Calculated properties

r²SCAN run on WRh6Zn5 in Cmmm finished: nearest neighbours (Rh–Zn) = 2.57 Å, nearest neighbours (W–Rh) = 2.57 Å
r²SCAN run on PtSbP in P213 finished: nearest neighbours (Pt–P) = 2.46 Å, nearest neighbours (Sb–P) = 2.51 Å
r²SCAN run on MgPd3Sn in C2/c finished: nearest neighbours (Mg–Pd) = 2.68 Å, nearest neighbours (Pd–Sn) = 2.68 Å
r²SCAN+rVV10 run on Pu2Br3F2 in C2/m finished: nearest neighbours (Pu–F) = 2.38 Å, nearest neighbours (Pu–Br) = 2.97 Å